DFT results

Task: estimate the r²SCAN+rVV10 result for a Mo0.5W0.5Te2/hafnium nitride bromide heterobilayer.
Answer: binding energy per unit area 15.2 meV Å⁻², vertical distance between the layers 3.68 Å and interlayer dipole step 0.108 eV

Task: estimate the HSE06 result for V4CoNi3Si4 (Pmm2).
Answer: heat of formation -0.2 eV atom⁻¹

Task: estimate the r²SCAN result for Al2GeS4 (Cccm) (remark: has imaginary modes).
Answer: most negative vibrational frequency of the lattice -136 cm-1, largest phonon frequency in the Brillouin zone 520 cm-1 and frequency of the uppermost LO branch as q → 0 514 cm-1

Q: What does r²SCAN give for Pd7Ge2Bi (I4/mmm)?
A: The heat of formation is -0.4 eV atom⁻¹.

Q: What does r²SCAN+rVV10 give for YTl2NaCl6 (P21/c)?
A: The electric field gradient Vzz at Y is -0.46 ×10²¹ V/m² and the EFG asymmetry parameter η at the Y site is 0.55.

Task: estimate the r²SCAN+rVV10 result for Rb2LiYSb2 (Ibam).
Answer: CBM effective mass 1.40 m₀

Q: What does r²SCAN give for a (110)-oriented Ru4MnHf5 surface (P4/mmm)?
A: The surface energy per unit area is 2.3 J m⁻².

Q: What does r²SCAN give for In3PdSr2 (Cm)?
A: The Drude plasma energy ħΩ_p is 3.28 eV, the rms band velocity at the Fermi level is 6.01 ×10⁵ m/s, the ρ0 × λ is 30.9 ×10⁻¹⁶ Ω m², the smallest intraband plasma frequency is 2.25 eV, the maximum Drude plasma frequency is 3.77 eV and the ρ0λ along the best axis is 21.5 ×10⁻¹⁶ Ω m².

Task: estimate the r²SCAN+D3(BJ) result for NSe2O (P-1) (external pressure of 2 GPa).
Answer: maximum first-shell bond length around nitrogen 1.813 Å and relative change in volume ΔV/V0 -9.739 %

Q: What does HSE06+D3 give for TiW2O7 (P-1)?
A: The volume per atom is 11 A^3/atom.

Q: What does r²SCAN give for a (001)-oriented Gd2GeO5 surface (P21/c) (terminated by O (out of GdO), with Gd, Ge, half a layer of O, O, O, Gd (out of GdO), GdO, O, O, Gd, Ge, 4 O, Ge, Gd, O, O, GdO and GdO beneath)?
A: The surface energy per unit area is 0.9 J m⁻².

Q: What does r²SCAN+rVV10 give for amorphous (ZrO2)0.39(TiO2)0.35(SiO2)0.26 (remark: a learned potential made the glass)?
A: The Cahill-Watson-Pohl minimum thermal conductivity at T = 300 K is 1.1 W m⁻¹ K⁻¹, the Cahill-Pohl minimum thermal conductivity at high temperature is 1.3 W m⁻¹ K⁻¹, the vL is 5.88 km/s and the shear-wave velocity VS is 3.23 km/s.

Task: estimate the r²SCAN result for PbCdRb2 (Cmcm).
Answer: E above hull 0.0 meV per atom, E_coh per atom 1.61 eV atom⁻¹, D_calc 4.73 g/cm³ and formation enthalpy with spin-orbit coupling -0.279 eV atom⁻¹

Task: estimate the r²SCAN result for CdZn4Se5 (R3m) (remark: without LO-TO splitting).
Answer: ω_max(Γ) 240 cm-1

Task: estimate the r²SCAN+U+rVV10 result for a (0001)-oriented rhombohedral CrBr3 surface (terminated by 3 Br, with 2 Cr beneath).
Answer: surface energy per unit area 0.1 J m⁻²

Task: estimate the r²SCAN result for GaSr2GeN (P21/m).
Answer: E above hull 0.0 meV per atom, E_coh per atom 3.83 eV atom⁻¹ and D_calc 4.71 g/cm³

Q: What does r²SCAN give for Ti3TaN (Pm-3m)?
A: The elastic modulus c11 is 281 GPa, the elastic modulus c12 is 141 GPa and the elastic modulus c44 is 119 GPa.

Task: estimate the r²SCAN with HSE06 band edges result for a Mg substitutional on In in ordered In0.5Ga1.5O3 (P-1) (growth conditions giving the lowest defect formation energy) (remark: further charges may be stable).
Answer: defect formation energy ΔHD,q (q = +1, EF = EV) 2.49 eV, defect formation energy ΔHD,q (q = 0, EF = EV) 1.67 eV and defect formation energy ΔHD,q (q = -1, EF = EV) 3.03 eV

Task: estimate the r²SCAN result for Ti6GeC3 (P21/m).
Answer: Drude plasma energy ħΩ_p 2.12 eV, rms band velocity at the Fermi level 1.98 ×10⁵ m/s, ρ0 × λ 24.2 ×10⁻¹⁶ Ω m², smallest intraband plasma frequency 1.49 eV, maximum Drude plasma frequency 2.76 eV and ρ0λ along the best axis 15.7 ×10⁻¹⁶ Ω m²

Task: estimate the r²SCAN result for L12 Al3Sc (Pm-3m) (temperature: 300 K).
Answer: size of cubic forces relative to harmonic forces in per cent for classical thermal motion 13, percentage contribution of four-phonon processes to the scattering of heat-carrying phonons 23 and coherence contribution to lattice thermal conductivity in percent 0.00

Q: What does OFR2 give for VNi5Cu2 (I4/mmm) (+2.4% biaxial strain in the (001) plane, other dimensions held)?
A: The N(E) within ~0.2 eV of EF is 0.753 states/eV per atom.

Q: What does CHGNet 0.3.0 (machine-learned potential) give for SnAu5 (R32) (+1.5% strain applied along the [0001] axis)?
A: The lowest ω_opt(Γ) (< 0 if imaginary) is -38.01 cm-1.

Task: estimate the r²SCAN with HSE06 band edges result for a Cl substitutional on O in SrO3 (Aea2) (8b site (0.12, 0.14, 0.62), in equilibrium with the compound's decomposition products) (remark: further charges may be stable).
Answer: formation energy with the Fermi level at midgap 0.12 eV

Task: estimate the the study of doping limits (r²SCAN, against HSE06's band edges) result for Sn2CdBeP4 (I-4).
Answer: depth of the n-type pinning level below the bottom of the conduction band 0.14 eV and p-type Fermi level limit above Ev 0.22 eV

Task: estimate the r²SCAN + spin-orbit coupling result for conduction electrons in BiAg2O3 (Pnn2) (remark: The undoped crystal's own electrons and holes change the coefficient by 10 μV/K or more up to 10¹⁹ per cm³ at 900 K, and the second set's often at heavier doping and lower temperature too. Those values, of which some even have their sign reversed, hang on the gap, and on giving electrons and holes the same relaxation time. r2SCAN usually makes a gap too narrow. HSE06 gives these bands a gap of 1.50 eV).
Answer: absolute Seebeck coefficient S(T = 300 K) at doping level N = 1e+18 cm⁻³ -657 μV K⁻¹, absolute Seebeck coefficient S(T = 300 K) at doping level N = 1e+19 cm⁻³ -459 μV K⁻¹, absolute Seebeck coefficient S(T = 300 K) at doping level N = 1e+20 cm⁻³ -263 μV K⁻¹ and absolute Seebeck coefficient S(T = 300 K) at doping level N = 1e+21 cm⁻³ -81 μV K⁻¹

Task: estimate the r²SCAN result for Ga2IrTi5 (I4/mmm).
Answer: heat of formation -0.5 eV atom⁻¹

Task: estimate the PET-OMat-S (machine-learned potential) result for GaNiIrSc (P63mc).
Answer: heat of formation -0.6 eV atom⁻¹

Task: estimate the r²SCAN result for YLaO2Te (I4mm) (temperature: 600 K).
Answer: wavenumber below which vibrational modes carry 50% of the heat current 74 cm-1 and wavenumber below which vibrational modes carry 90% of the heat current 392 cm-1

Q: What does r²SCAN give for NiCrTi2 (P4/mmm)?
A: The volume per atom is 14 A^3/atom.

Task: estimate the r²SCAN result for In15Sc4Y (P4/mmm).
Answer: number of 5p electrons per indium atom in filled states 2.1 and EF-referenced center of mass of the occupied In 5p partial DOS -3.46 eV

Q: What does r²SCAN give for rocksaline MoMgN2?
A: The slope of the VB edge energy vs. temperature at T = 300 K in a fixed cell is -0.01 meV/K, the fixed-lattice zero-point renormalisation of the valence band edge is 18 meV and the valence band edge shift at 300 K (fixed lattice) is 16 meV.

Q: What does r²SCAN+rVV10 with HSE06 band edges give for an orthorhombic Si2CN4 (100)/cubic lead selenide (110) stack?
A: The valence band offset Ev(Si2CN4) − Ev(PbSe) is -2.02 eV.